At the DFT (r2SCAN) level, SnZn4Se5 (I-4m2) shows a volume of 25 Å³ per atom.

According to SevenNet-l3i5 (machine-learned potential), Mg3Au2Zn (#65) has a volume of 18 Å³ per atom.

At the DFT (r2SCAN) level, AmZr2F12 (#12) shows a volume of 13 Å³ per atom.

At the DFT (PBEsol) level, Mg6S5Te (#146) shows a volume of 24 Å³ per atom.

According to PET-OMat-S (machine-learned potential), Zn3CdSb8 (#1) has a volume of 34 Å³ per atom.

At the MACE-MPA-0 (machine-learned potential) level, Nb3Ru (#123) shows a volume of 17 Å³ per atom.

At the AM05 level, IrCoCuAl3 (#99) shows a volume of 13 Å³ per atom.

At the hybrid DFT (HSE06) level, Rb2N2F (C2/m) shows a volume of 22 Å³ per atom.